Calculated properties

Crystal	Symmetry	Method	Remark	ωLO(q → 0) [cm^-1]
K3SbS4	Cmc21	DFT (r2SCAN)	the highest of several in any direction	389